formula & space group & theory & result \\
\hline
HfSnGeSi3N8 & Pm & PET-MAD-S 1.6+D3(BJ) (machine-learned potential) & cell volume (14 atoms) 173.4 Å³; volume per atom 12.38 Å³ \\
cadmium metaarsenate (CdAs$_{2}$O$_{6}$) & P-31m & PET-OMat-S (machine-learned potential) & volume of the conventional unit cell (9 atoms) 104.8 Å³ \\
scandium iodide (ScI$_{3}$) & R-3 & HSE06+D3 & cell volume V (hexagonal axes, Z = 6) 963.3 Å³; volume per atom 40.14 Å³ \\
C54 titanium digermanide & - & SevenNet-0 (machine-learned potential) & unit-cell volume (24 atoms) 387.8 Å³ \\
YbPuSi2O7 & C2 & r2SCAN & unit-cell volume 293.0 Å³; number of formula units Z 2; volume per atom 13.32 Å³ \\
ordered CuAlSTe$_{0.25}$Se$_{0.75}$ & Pm & r2SCAN & conventional cell volume (16 atoms) 329.7 Å³; volume per atom 20.60 Å³ \\
Nb4NiInC2 & P-6m2 & r2SCAN & unit cell volume 116.5 Å³; number of atoms in the cell 8 \\
MAX-phase GaTi$_{2}$N & - & HSE06 & cell volume 102.1 Å³; number of formula units Z 2 \\
Ge3Si & P-6m2 & GFN1-xTB (tight binding) & volume of the conventional unit cell 189.6 Å³; number of formula units Z 2 \\
Sr2Ir4Sn3Ge & P-4m2 & r2SCAN & unit cell volume 214.9 Å³; number of formula units Z 1 \\
AlGa$_{3}$N$_{3}$As & P3m1 & SCAN+rVV10 & unit cell volume 108.8 Å³; number of formula units Z 1; volume per atom 13.60 Å³ \\
SiB$_{2}$O$_{5}$ & C2 & r2SCAN0 & unit cell volume 224.6 Å³; number of atoms in the cell 16; volume per atom 14.04 Å³ \\
YSr$_{2}$SbO$_{6}$ & Fm-3m & r2SCANh & conventional cell volume 568.8 Å³; number of formula units Z 4 \\
Pd$_{2}$BaAs$_{2}$ & I4/mmm & r2SCAN & unit cell volume (20 atoms) 424.4 Å³; volume per atom 21.22 Å³ \\
GeGaAsSe & P3m1 & rev-vdW-DF2 & unit cell volume 98.28 Å³; number of atoms in the cell 4; volume per atom 24.57 Å³ \\
ZnHg$_{3}$Se$_{2}$Te$_{2}$ & Amm2 & r2SCAN+D3(BJ)-ATM & volume of the conventional unit cell 483.7 Å³; number of formula units Z 2; volume per atom 30.23 Å³ \\
Y$_{4}$Ge & P2$_{1}$/c & r2SCAN & unit cell volume (Z = 8) 1191 Å³ \\
PtKH & I4/mmm & r2SCAN+rVV10 & cell volume (Z = 8) 460.6 Å³ \\
ordered LaRuIrAs$_{0.5}$P$_{1.5}$ & C2 & HSE06 & unit cell volume 360.6 Å³; number of atoms in the cell 20 \\
Ni$_{3}$Er$_{2}$B$_{6}$ & Cmmm & r2SCAN & unit cell volume (Z = 2) 225.5 Å³ \\
Ga$_{3}$IrY$_{2}$ & P6$_{3}$/mmc & r2SCAN & unit cell volume (Z = 2) 222.9 Å³ \\
tellurium trioxide (TeO$_{3}$) & R-3c & r2SCAN+rVV10 & cell volume (hexagonal axes, Z = 6) 271.0 Å³ \\
SnGe & R-3m & PET-MAD-S 1.6 (machine-learned potential) & unit cell volume (hexagonal axes) 353.5 Å³; number of formula units Z 6 \\
HfScSi & Ima2 & BEEF-vdW & unit-cell volume (Z = 4) 230.1 Å³ \\